DFT results

Calculations on Pb2SnAs2 in R-3m, no. 166 with optB86b-vdW yield a conventional cell volume (hexagonal axes) of 416.8 Å³ and a number of formula units Z of 3.